First-principles data

Heusler Rh₂MnSn (space group Fm3̄m)
functional: DFT (r2SCAN)
μ0M: 0.96 T
absolute DOS spin polarization at EF: 64 %
ferromagnetic stabilization energy relative to the lowest competing magnetic order: 60 meV per magnetic atom
measured: saturation moment per atom 0.775 μB (L2_1)

Pb₂AlOsO₆ (space group R3̄)
functional: DFT (r2SCAN)
μ0M: 0.00 T
ferromagnetic stabilization energy relative to the lowest competing magnetic order: -83 meV per magnetic atom

YCo₄Ni (space group P6/mmm)
functional: DFT (r2SCAN)
μ0M: 0.96 T
absolute DOS spin polarization at EF: 64 %
ferromagnetic stabilization energy relative to the lowest competing magnetic order: 34.6 meV per magnetic atom

CuFe₂O₄ (space group Cm)
functional: DFT (r2SCAN)
μ0M: 0.48 T
ferromagnetic stabilization energy relative to the lowest competing magnetic order: -187.6 meV per magnetic atom
measured: CuFe2O4 (phase not stated): saturation magnetisation 0.17 T (saturation)